Computed values

formula, space group, system, method, result
ScFeAl4, Pmma, -, r²SCAN, maximum sphere-projected spin moment 1.23 μB
CuRhY2, Amm2, -, r²SCAN, average QTAIM charge of Y 1.57 e; average QTAIM charge of Rh -1.89 e; average QTAIM charge of Cu -1.25 e
rubidium sesquioxide (Rb4(O2)3), P1, -, r²SCAN, partial DOS of O 2p states at E_F per eV and O atom 1.00
Sc2Ge1.5Si0.5O7, C2/m, random substitutional alloy, r²SCAN, ΔE_mix 2.2 meV per atom; ΔH_mix/[x(1 − x)] 0.066 eV per shared site; theoretical density 4.02 g/cm3; relative volume of mixing ΔV_mix/V_Vegard -0.2 %